Simulation summary

GGA-PBEsol gives TiRh2Ge2 in I4/mmm a unit cell volume of 156.7 Å³ and a number of formula units Z of 2.
r²SCAN gives WOs3 in Pmmn a cell volume V (8 atoms) of 115.7 Å³ and a volume per atom of 14.46 Å³.
r2SCAN+rVV10 predicts that rock-salt magnesium oxide has a cell volume V of 73.84 Å³ and a number of formula units Z of 4.
r2SCAN+rVV10 gives K2BaBiH in P4/mmm a unit cell volume (Z = 1) of 158.6 Å³.